Computed values

CsCuLa2Se4 (space group Cmcm)
functional: r2SCAN+rVV10
net magnetic moment: 0.00 μB per formula unit

BiLa3O3 (space group P4_2/mnm)
functional: DFT-r2SCAN
net magnetic moment: 0.00 μB per formula unit